First-principles data

V6AuAs (Pm-3, No. 200) | r2SCAN meta-GGA | net moment 0.00 μB/formula unit
MnCoAl5 (P4/mmm, No. 123) | r2SCAN meta-GGA (remark: the magnetic order is undecided) | total magnetic moment 3.49 μB per formula unit
YBiHfO5 (Pna21, No. 33) | r2SCAN+rVV10 | magnetic moment 0.00 μB/formula unit
Rh4Cu (R-3m, No. 166) | r2SCAN meta-GGA | magnetic moment 0.00 μB/formula unit